{"formula": "monoclinic Y₆C₃Se₂S", "sg": "C2/m", "xc": "HSE06 hybrid DFT", "alloy formation enthalpy from the R3̄m parent compounds Y₂CS and Y₂CSe [meV atom⁻¹]": 5.065}